Calculated properties

crystal & space group & theory & result \\
\hline
Mg$_2$PtCuIn$_2$ & No. 22 & GGA-PBE & cell volume V (Z = 4) 466.3 Å³ \\
Co2SiO4 & I-42d & r²SCAN & cell volume V (28 atoms) 317.8 Å³ \\
Ba7W16AsO48 & P1 & r²SCAN+U & cell volume V (72 atoms) 1117 Å³; volume per atom 15.52 Å³ \\
Cd$_7$ZnS$_8$ & No. 156 & DFT-LDA & cell volume V (16 atoms) 378.9 Å³ \\
SrCaAsBr & No. 160 & r²SCAN & cell volume V (hexagonal axes, 12 atoms) 370.1 Å³ \\
PtCuGa$_4$ & No. 123 & GGA-PBEsol & cell volume V 99.01 Å³; number of formula units Z 1 \\
MgCd4Te5 & I-4 & r²SCAN & cell volume V 698.9 Å³; number of atoms in the cell 20 \\
CdGa$_4$P$_4$S & No. 160 & HSE06+D3 & cell volume V (hexagonal axes, 30 atoms) 616.2 Å³; volume per atom 20.54 Å³ \\
EuPd$_2$Pt$_2$Ag & No. 44 & HSE & cell volume V (12 atoms) 220.0 Å³ \\
MnCd$_3$ & No. 123 & GGA-PBE & cell volume V (Z = 1) 79.44 Å³ \\
Na2Ag2I & R-3m & r²SCAN+rVV10 & cell volume V (hexagonal axes) 406.5 Å³; number of atoms in the cell 15 \\
Ga$_2$GeTe & No. 122 & r²SCAN & cell volume V (Z = 4) 424.2 Å³; volume per atom 26.51 Å³ \\
InLiO & No. 123 & SevenNet-l3i5 (machine-learned potential) & cell volume V 40.37 Å³; number of formula units Z 1; volume per atom 13.46 Å³ \\
MgMnCu$_2$N & No. 123 & GGA-PBEsol & cell volume V (5 atoms) 59.70 Å³; volume per atom 11.94 Å³ \\
KGe & No. 15 & r²SCAN & cell volume V (32 atoms) 1040 Å³ \\
ZrTiB$_4$ & No. 191 & DFT-LDA & cell volume V 54.24 Å³; number of atoms in the cell 6 \\
Zr3CuPd3Si2 & P-62m & SevenNet-l3i5 (machine-learned potential) & cell volume V 151.1 Å³; number of atoms in the cell 9; volume per atom 16.79 Å³ \\
BaCrP$_2$O$_7$ & No. 2 & r²SCAN+U & cell volume V (Z = 2) 293.0 Å³ \\
GeSc$_2$Te$_4$ & No. 166 & PET-MAD-S 1.6 (machine-learned potential) & cell volume V (hexagonal axes, 21 atoms) 683.1 Å³ \\
Zr$_2$Tc$_3$Si$_4$ & No. 15 & r²SCAN & cell volume V 1090 Å³; number of formula units Z 8 \\
Sc$_2$VTe$_5$ & No. 164 & r²SCAN+rVV10 & cell volume V (Z = 8) 1817 Å³ \\
Mo$_2$IrNi & No. 47 & BEEF-vdW & cell volume V (Z = 1) 57.10 Å³ \\
BPO$_4$ & No. 216 & MS0 & cell volume V 315.4 Å³; number of atoms in the cell 24 \\
Hf$_3$Zr$_4$Sc$_5$Co$_2$Bi$_4$ & No. 38 & MACE-MPA-0 (machine-learned potential) & cell volume V (36 atoms) 790.5 Å³ \\